Within r2SCAN+rVV10 shifted to the HSE06 gap, K2Ce2NpS6 (C2/m) is found to have a n(0) of 2.11, a high-frequency relative permittivity of 4.47, a n at 589 nm of 2.39, an optical anisotropy Δn in the long-wavelength limit of 0.283, a birefringence at 589 nm of 0.605 and a direct optical absorption onset E_onset at 1 μm⁻¹ of 2.36 eV.
Within r2SCAN+rVV10 shifted to the HSE06 gap, monoclinic Cs2ReI4Cl2 (No. 12) is found to have a n(0) of 2.09, a high-frequency relative permittivity of 4.39, a n at 589 nm of 2.29, an optical anisotropy Δn in the long-wavelength limit of 0.200, a birefringence at 589 nm of 0.362 and a direct optical absorption onset E_onset at 1 μm⁻¹ of 2.48 eV.
Within r2SCAN shifted to the HSE06 gap + spin-orbit coupling, hexagonal Mg(SH)I (No. 186) is found to have a n(0) of 2.02, a high-frequency relative permittivity of 4.08, a n at 589 nm of 2.08, an optical anisotropy Δn in the long-wavelength limit of 0.004, a birefringence at 589 nm of 0.005 and an Abbe's number of 24.
monoclinic Bi2Se3 (No. 11) was studied in r2SCAN+rVV10 shifted to the HSE06 gap, where its n(0) equals 3.81, its high-frequency relative permittivity equals 14.5, its n at 589 nm equals 5.15, its optical anisotropy Δn in the long-wavelength limit equals 0.243, its birefringence at 589 nm equals 1.047 and its direct optical absorption onset E_onset at 1 μm⁻¹ equals 1.52 eV. When Bi2Se3 (phase not stated) is measured, the electronic permittivity is 29 (in the basal plane, 15 K, infrared reflectance).
LaWBO6 (P21) was studied in r2SCAN shifted to the HSE06 gap, where its n(0) equals 1.96, its high-frequency relative permittivity equals 3.83, its n at 589 nm equals 1.99, its optical anisotropy Δn in the long-wavelength limit equals 0.006, its birefringence at 589 nm equals 0.006 and its Abbe's number equals 39.
Within r2SCAN shifted to the HSE06 gap, CaPd3F9 (Cc) is found to have a n(0) of 2.02, a high-frequency relative permittivity of 4.08, a n at 589 nm of 2.55, an optical anisotropy Δn in the long-wavelength limit of 0.274, a birefringence at 589 nm of 0.736 and a direct optical absorption onset E_onset at 1 μm⁻¹ of 2.22 eV.
Within r2SCAN shifted to the HSE06 gap, monoclinic Ba2AcNpO6 (No. 14) is found to have a n(0) of 1.95, a high-frequency relative permittivity of 3.80, a n at 589 nm of 1.98, an optical anisotropy Δn in the long-wavelength limit of 0.022, a birefringence at 589 nm of 0.022 and an Abbe's number of 39.
Within r2SCAN+rVV10 shifted to the HSE06 gap, rhombohedral CsTl2InCl6 (No. 148) is found to have a n(0) of 1.80, a high-frequency relative permittivity of 3.25, a n at 589 nm of 1.84, an optical anisotropy Δn in the long-wavelength limit of 0.004, a birefringence at 589 nm of 0.004 and an Abbe's number of 29.
monoclinic Ca2AcPaSb4 (No. 10) was studied in r2SCAN+rVV10 shifted to the HSE06 gap, where its n(0) equals 3.98, its high-frequency relative permittivity equals 15.9, its n at 589 nm equals 3.22, its optical anisotropy Δn in the long-wavelength limit equals 0.232, its birefringence at 589 nm equals 0.183 and its direct optical absorption onset E_onset at 1 μm⁻¹ equals 0.59 eV.
Within r2SCAN shifted to the HSE06 gap, LiNbTeO6 (R3) is found to have a n(0) of 2.09, a high-frequency relative permittivity of 4.38, a n at 589 nm of 2.16, an optical anisotropy Δn in the long-wavelength limit of 0.010, a birefringence at 589 nm of 0.013 and an Abbe's number of 24.
Within r2SCAN+rVV10 shifted to the HSE06 gap, monoclinic Tl2ThCl6 (No. 14) is found to have a n(0) of 1.89, a high-frequency relative permittivity of 3.57, a n at 589 nm of 1.93, an optical anisotropy Δn in the long-wavelength limit of 0.011, a birefringence at 589 nm of 0.013 and an Abbe's number of 29.
Within r2SCAN+rVV10 shifted to the HSE06 gap, C15H13ClN4O2 (P-1) is found to have a n(0) of 1.81, a high-frequency relative permittivity of 3.29, a n at 589 nm of 1.89, an optical anisotropy Δn in the long-wavelength limit of 0.407, a birefringence at 589 nm of 0.499 and an Abbe's number of 12.
monoclinic Na3In2CrO6 (No. 12) was studied in r2SCAN+U shifted to the HSE06 gap, where its n(0) equals 1.88, its high-frequency relative permittivity equals 3.54, its n at 589 nm equals 1.92, its optical anisotropy Δn in the long-wavelength limit equals 0.105, its birefringence at 589 nm equals 0.117 and its Abbe's number equals 32.
trigonal NaPtIO6 (No. 163) was studied in r2SCAN shifted to the HSE06 gap, where its n(0) equals 2.06, its high-frequency relative permittivity equals 4.26, its n at 589 nm equals 2.13, its optical anisotropy Δn in the long-wavelength limit equals 0.265, its birefringence at 589 nm equals 0.305 and its Abbe's number equals 22.
tetragonal MgZrNi2Bi2 (No. 122) was studied in r2SCAN shifted to the HSE06 gap, where its n(0) equals 4.94, its high-frequency relative permittivity equals 24.4, its n at 589 nm equals 4.53, its optical anisotropy Δn in the long-wavelength limit equals 0.015, its birefringence at 589 nm equals 0.467 and its direct optical absorption onset E_onset at 1 μm⁻¹ equals 0.61 eV.
cubic MnTiF6 (No. 225) was studied in r2SCAN+U shifted to the HSE06 gap, where its n(0) equals 1.52, its high-frequency relative permittivity equals 2.32, its n at 589 nm equals 1.55, its Abbe's number equals 32, its direct optical absorption onset E_onset at 1 μm⁻¹ equals 4.11 eV and its calculated optical absorption onset relative to Eg equals 0.11 eV.
rhombohedral ordered Mg0.75Cd0.25Br2 (No. 166) was studied in r2SCAN+rVV10 shifted to the HSE06 gap, where its n(0) equals 1.87, its high-frequency relative permittivity equals 3.49, its n at 589 nm equals 1.91, its optical anisotropy Δn in the long-wavelength limit equals 0.032, its birefringence at 589 nm equals 0.035 and its Abbe's number equals 34.
Within r2SCAN+rVV10 shifted to the HSE06 gap, orthorhombic Pb6LaO7Br (No. 63) is found to have a n(0) of 2.32, a high-frequency relative permittivity of 5.40, a n at 589 nm of 2.46, an optical anisotropy Δn in the long-wavelength limit of 0.059, a birefringence at 589 nm of 0.080 and an Abbe's number of 12.
EuHfF7 (P21) was studied in r2SCAN shifted to the HSE06 gap, where its n(0) equals 1.43, its high-frequency relative permittivity equals 2.06, its n at 589 nm equals 1.44, its optical anisotropy Δn in the long-wavelength limit equals 0.016, its birefringence at 589 nm equals 0.017 and its Abbe's number equals 100.
Within r2SCAN+rVV10 shifted to the HSE06 gap, rhombohedral TlSrTeI (No. 160) is found to have a n(0) of 2.37, a high-frequency relative permittivity of 5.61, a n at 589 nm of 2.56, an optical anisotropy Δn in the long-wavelength limit of 0.017, a birefringence at 589 nm of 0.014 and an Abbe's number of 9.1.
Within r2SCAN+rVV10 shifted to the HSE06 gap, monoclinic Rb2CeSb2O6 (No. 12) is found to have a n(0) of 1.88, a high-frequency relative permittivity of 3.54, a n at 589 nm of 1.95, an optical anisotropy Δn in the long-wavelength limit of 0.114, a birefringence at 589 nm of 0.142 and an Abbe's number of 15.
tetragonal BaAgAs (No. 109) was studied in r2SCAN+rVV10 shifted to the HSE06 gap, where its n(0) equals 3.46, its high-frequency relative permittivity equals 12.0, its n at 589 nm equals 4.14, its optical anisotropy Δn in the long-wavelength limit equals 0.394, its birefringence at 589 nm equals 0.699 and its direct optical absorption onset E_onset at 1 μm⁻¹ equals 0.72 eV.
Within r2SCAN shifted to the HSE06 gap, monoclinic CuInF5 (No. 15) is found to have a n(0) of 1.48, a high-frequency relative permittivity of 2.20, a n at 589 nm of 1.49, an optical anisotropy Δn in the long-wavelength limit of 0.041, a birefringence at 589 nm of 0.045 and an Abbe's number of 68.
cubic SrCaHfTiO6 (No. 216) was studied in r2SCAN shifted to the HSE06 gap, where its n(0) equals 2.07, its high-frequency relative permittivity equals 4.29, its n at 589 nm equals 2.12, its Abbe's number equals 28, its direct optical absorption onset E_onset at 1 μm⁻¹ equals 4.49 eV and its calculated optical absorption onset relative to Eg equals 0.35 eV.